Calculated properties

| formula | symmetry | case | method | result |
|---|---|---|---|---|
| GaSe (Mg doping 10^17.3/cm³, Te doping 10^19.5/cm³, growth temp. 900°C, anion share 0.85) | - | - | VASP (PBEsol) | log10 of the compensating charge per cm³ 17.28 |
| LiMn3O6 | Cm | - | r2SCAN | density 4.68 g/cm³; cohesive energy 4.93 eV/atom |
| CsO₄RbSe | Cmcm | - | r2SCAN | highest vibration at Γ, without the longitudinal shift 885 cm⁻¹; frequency of the strongest infrared line 861 cm⁻¹; share of the strongest infrared line in the strength of all 23 %; strength of the strongest infrared line 483 km/mol per formula unit; strength per volume of all the infrared lines 13.64 km/mol per Å³ |
| AuBe5-type ZrNi5 | F-43m | +2.4% biaxial strain in the (111) plane | PW91 | density of states within about 0.2 eV of the Fermi level 1.190 states/eV per atom; spin polarisation near the Fermi level -25.16 %; largest spin moment on one atom 0.293 μB |